Simulation summary

Within PBEsol, Nb4AsP3 [Cm] is found to have a unit cell volume of 254.8 Å³, a number of atoms in the cell of 16 and a volume per atom of 15.93 Å³.

Within LDA, Ba2InGaO4F2 [I4/mmm] is found to have a unit cell volume of 269.0 Å³ and a number of formula units Z of 2.

Within r2SCAN+rVV10, Sn3Te4 [C2/m, #12] is found to have a unit cell volume (14 atoms) of 444.6 Å³ and a volume per atom of 31.76 Å³.

ordered In2Se2.5S0.5 [I-4m2, #119] was studied in r²SCAN, where its unit cell volume (80 atoms) equals 2148 Å³.

WLaBaKO6 [F-43m, #216] was studied in HSE06, where its unit cell volume equals 630.4 Å³ and its number of atoms in the cell equals 40.

Within r2SCAN+rVV10, ZrPbTl3Te4I [P41, #76] is found to have a unit cell volume (40 atoms) of 1393 Å³ and a volume per atom of 34.82 Å³.

Tb2Ni2Zn [Immm] was studied in r²SCAN, where its unit cell volume (Z = 2) equals 181.6 Å³.

Within LDA+U, Pd3LuB [Pm-3m, #221] is found to have a unit cell volume (5 atoms) of 73.44 Å³.

Al3Ga3AsP5 [P1, #1] was studied in PET-OMat-S (machine-learned potential), where its unit cell volume equals 255.6 Å³ and its number of atoms in the cell equals 12.

Within rev-vdW-DF2, Sc4PAsBi2 [P2/m, #10] is found to have a unit cell volume of 185.0 Å³ and a number of formula units Z of 1.

AgCuPbGeS3Se [P1, #1] was studied in HSE06, where its unit cell volume equals 186.9 Å³ and its number of atoms in the cell equals 8.

Ta2La3N6 [I4/mmm, #139] was studied in r²SCAN, where its unit cell volume (Z = 2) equals 334.2 Å³.

Within rev-vdW-DF2, Cl [Fmmm, #69] is found to have a unit cell volume of 226.5 Å³, a number of atoms in the cell of 8 and a volume per atom of 28.31 Å³.

Within r²SCAN, Fe2Ni3Te2O12 [C2, #5] is found to have a unit cell volume of 387.2 Å³ and a number of formula units Z of 2.

CaHN [Pnma, #62] was studied in LDA, where its unit cell volume equals 129.0 Å³ and its number of formula units Z equals 4.

Within MACE-MPA-0 (machine-learned potential), Zn3CdSe3Te [Cm, #8] is found to have a unit cell volume of 428.7 Å³, a number of formula units Z of 2 and a volume per atom of 26.79 Å³.

Within PET-OMAD-S (machine-learned potential), Sr3Ca3As4P2 [P-62m, #189] is found to have a unit cell volume (12 atoms) of 322.6 Å³.

Fe4MnYS4 [P2/m, #10] was studied in r²SCAN, where its unit cell volume (10 atoms) equals 158.8 Å³.

Within GFN1-xTB (tight binding), ZrSe2 [P21/c] is found to have a unit cell volume (Z = 4) of 279.3 Å³.

Within MACE-MPA-0 (machine-learned potential), AgAuPt7Pd2 [Cm, #8] is found to have a unit cell volume (Z = 2) of 349.6 Å³ and a volume per atom of 15.89 Å³.

Within PET-OMat-S (machine-learned potential), Co7Ir [Fm-3m, #225] is found to have a unit cell volume (32 atoms) of 367.1 Å³.

NbTiCaNaO6 [R3, #146] was studied in PBEsol, where its unit cell volume (hexagonal axes, Z = 3) equals 346.8 Å³ and its volume per atom equals 11.56 Å³.

Li3PbTe [R-3m] was studied in r2SCAN+rVV10, where its unit cell volume (hexagonal axes, 30 atoms) equals 720.3 Å³ and its volume per atom equals 24.01 Å³.

Within r²SCAN, AlMnPt2 [I4/mmm, #139] is found to have a unit cell volume of 116.1 Å³, a number of atoms in the cell of 8 and a volume per atom of 14.51 Å³.